Within r²SCAN, c-silicon is found to have a cell volume (8 atoms) of 161.8 Å³.

B2 TaRu in Pm-3m was studied in PBEsol, where its volume of the unit cell equals 30.97 Å³ and its number of formula units Z equals 1.

Al3VO6 in P2 was studied in r²SCAN, where its cell volume (20 atoms) equals 178.4 Å³.

SrGa2Se2S2 in Cccm was studied in r2SCAN+rVV10, where its conventional cell volume equals 700.3 Å³ and its number of atoms in the cell equals 28.

Ti31S32 in Cm was studied in r²SCAN, where its unit cell volume (Z = 2) equals 1889 Å³.

Within PBEsol, CrGaO3 in R32 is found to have a unit cell volume (hexagonal axes, 30 atoms) of 288.4 Å³.

Within SevenNet-l3i5 (machine-learned potential), FeMnO3 in R-3 is found to have a conventional cell volume (hexagonal axes) of 323.1 Å³, a number of atoms in the cell of 30 and a volume per atom of 10.77 Å³.

ErAu5 in F-43m was studied in r²SCAN, where its volume of the unit cell equals 469.1 Å³ and its number of atoms in the cell equals 24.